First-principles data

| Compound | Space group | Theory | Remark | Result |
|---|---|---|---|---|
| Mn3Pt2PdNi2 | Pmmm | PBEsol | - | cell volume V 105.2 Å³; number of atoms in the cell 8; volume per atom 13.15 Å³ |
| barium lead uranium oxide (Ba2PbUO6) | Fm-3m, #225 | CHGNet 0.3.0 (machine-learned potential) | - | cell volume V 737.6 Å³; number of atoms in the cell 40 |
| AlHS | Pnnm | r2SCAN+rVV10 | - | cell volume V 204.2 Å³; number of atoms in the cell 12; volume per atom 17.02 Å³ |
| Mn-Fe-Al compound MnFeAl2 | P4/mmm, #123 | r2SCAN | doubtful: it relaxed to a cell whose proportions differ from the given one's by over 8% | cell volume V 53.27 Å³; number of formula units Z 1 |
| cobalt rhodium oxide (CoRhO4) | P2/m, #10 | rVV10 | doubtful | cell volume V 65.85 Å³; number of formula units Z 1 |
| CsICl2 (cesium dichloroiodate) | R-3m, #166 | r2SCAN | - | cell volume V (hexagonal axes, Z = 3) 433.3 Å³ |
| W4GeC2As | P-6m2 | HSE06 | - | cell volume V (Z = 1) 105.8 Å³ |
| bismuth ruthenium iron oxide (Bi2RuFeO6) | Cm, #8 | PBE | - | cell volume V 271.0 Å³; number of atoms in the cell 20 |